[r2SCAN+rVV10] monoclinic SnHgCu2Te2Se2 in No. 5, at 300 kelvin: median MFP of heat-carrying phonons = 57 nm, median group velocity vg of the heat carriers = 1.7 km/s, median relaxation time of heat-carrying phonons = 36 ps
[AM05] tetragonal Ga2Ti6C in No. 123 (remark: doubtful: it includes the strain energy of another functional's geometry): enthalpy of formation = -0.5 eV atom⁻¹
[HSE06] orthorhombic CeLi4O4 in No. 63: calculated electronic band gap = 3.7 eV
[r2SCAN] orthorhombic Bi4La5Se in No. 71, (010) slab: surface energy per unit area = 0.5 J/m2
[r2SCAN shifted to the HSE06 gap] orthorhombic GaMgRbF6 in No. 74: energy at which direct absorption first reaches 1 per micrometre = 8.37 eV, calculated absorption edge offset above Eg = 0.40 eV, energy at which direct absorption first reaches 10 per micrometre = 9.33 eV, direct-transition absorption coefficient α(589 nm) = 0.00 per μm, theoretical maximum power conversion efficiency of a 0.5 μm thick solar cell from direct absorption = 0.0 %
[r2SCAN] K2Mg(SO4)2·6H2O in P21/c: highest polar LO phonon frequency = 3528 cm-1
[r2SCAN] Nb2Cr3Mo in R-3m, -1% biaxial strain in the (0001) plane: lowest optical-branch frequency at the BZ center (negative for an imaginary mode) = 158.7 cm-1
[r2SCAN+D3(BJ)-ATM] rhombohedral ordered In0.5Ga0.5O in No. 166: calculated electronic band gap = 0.0 eV
[r2SCAN+rVV10 shifted to the HSE06 gap] triclinic C17H10Br2O4S in No. 2: principal refractive index at 589 nm (30° from b) = 1.75, index of refraction at 20° to the a-axis for a wavelength of 589 nm = 1.99, refractive index at 19° from [001] at a wavelength of 589 nm = 2.11
[r2SCAN] Y2ZrAl in Imm2: minimum zirconium–aluminum bond distance d_min = 2.88 Å, minimum yttrium–aluminum bond distance d_min = 3.08 Å
[an independent-particle absorption spectrum (r2SCAN+rVV10, shifted to HSE06's gap)] monoclinic Na2S3 (disodium trisulfide) in No. 15, gap: HSE06, wavelength: 589, thickness: 500: calculated blueshift of the optical absorption onset from the electronic band gap = 0.79 eV, n at 589 nm = 2.19, birefringence (λ = 589 nm) = 0.680
[r2SCAN+rVV10] KCeHg2Br8 in P-1: Ce atomic magnetic moment μ(Ce) = 1.01 μ_B
[r2SCAN+U] ZnCr1.5Fe0.5O4 in No. 227, random solid solution: average sphere-integrated spin moment magnitude per Cr atom = 2.43 μ_B, average sphere-integrated spin moment magnitude per Fe atom = 3.99 μ_B
[r2SCAN] tetragonal Au4Cu5Ta in No. 123: unscreened Drude plasma energy = 5.04 eV, unscreened plasma energy (minimum over polarisation directions) = 3.20 eV, plasmonic figure of merit −ε′/ε″ at 633 nm = 0.39, solar absorptance at zero transmittance = 32 %, luminous transmittance of a 10 nm thick film = 25 %, width of the hyperbolic region = 0.00 eV
[r2SCAN] MgZn8 in I4/mmm: bulk modulus = 79 GPa
[r2SCAN+rVV10] monoclinic LaCa5Te6 in No. 12: C44 = 37.3 GPa, C55 = 37.2 GPa, C66 = 28.0 GPa, C15 = -13.1 GPa, C25 = 13.0 GPa, C35 = -0.1 GPa
[r2SCAN] Sr2Au3In in Fmmm: principal EFG component Vzz at the In site = 21.1 ×10²¹ V/m², In quadrupolar asymmetry parameter ηQ = 0.12, magnitude of CQ(In) = 393 MHz, highest ν_NQR(In) = 65.5 MHz
[GAM] chalcopyrite silver aluminium diselenide in No. 122: modulus of rigidity (Hill average) = 17.85 GPa, modulus of elasticity (Hill average) = 47.03 GPa, elastic stiffness c11 = 61.24 GPa, elastic stiffness c12 = 33.45 GPa, elastic stiffness c13 = 35.87 GPa, elastic stiffness c33 = 54.15 GPa
[r2SCAN] Ca4MgTe5 in Immm, +2% biaxial strain in the (001) plane: lowest optical-branch frequency at the BZ center (negative for an imaginary mode) = -80.76 cm-1, mean clamped-ion dielectric constant = 6.129, directionally averaged long-wavelength refractive index = 2.476
[r2SCAN] Cd4SnAs2Se3 in I-4m2, temperature: 300: phonon thermal conductivity κph in the direction where it is highest, from the Boltzmann equation with r2SCAN at 300 K = 5.87 W m⁻¹ K⁻¹, average LTC at 300 K excluding isotope scattering, from r2SCAN Boltzmann transport calculations = 5.41 W m⁻¹ K⁻¹, 4-phonon to total scattering rate ratio τ_4ph⁻¹/τ_tot⁻¹ for heat-carrying modes at 300 K (r2SCAN) = 31 %, phonon mean free path at which the normalized cumulative κL reaches 0.5 (BTE with r2SCAN, T = 300 K) = 142.3 nm, r2SCAN phonon thermal conductivity in the a direction at 300 K from Boltzmann transport theory = 5.87 W m⁻¹ K⁻¹, κph(300 K) parallel to b from the Peierls–Boltzmann equation at the r²SCAN level = 5.87 W m⁻¹ K⁻¹
[r2SCAN] Na2PdSe2 in Cmc21: F_vib(50 K) = 25 meV per atom, F_vib(100 K) = 20 meV per atom, F_vib(200 K) = -2 meV per atom, F_vib(298 K) = -36 meV per atom, F_vib(600 K) = -184 meV per atom, F_vib(1000 K) = -439 meV per atom
[r2SCAN+rVV10] orthorhombic CdHg2Te2Se in No. 36: phonon band centre = 95 cm-1, Debye temperature ΘD based on the mean phonon frequency ⟨ω⟩ = 183 K, width of the largest phonon bandgap = 9 cm-1, zero-point energy = 17.7 meV per atom, isochoric specific heat capacity (298 K) = 0.172 J g⁻¹ K⁻¹
[r2SCAN] Cs2BaPuO6 in Fm-3m: calculated min. direct gap = 0.58 eV, calculated band gap in the presence of spin-orbit coupling = 0.21 eV
[r2SCAN+rVV10] Rb3Mg2Br2Cl5 in I4/mmm: enthalpy of formation = -2.2 eV atom⁻¹